Computed values

* rhombohedral Cr1 Mn3 Nb2 in R$\bar{3}$m, #166: DFT (r2SCAN) resistivity times mean free path along worst axis 15.1 ×10⁻¹⁶ Ω m², spin polarisation of current -12 %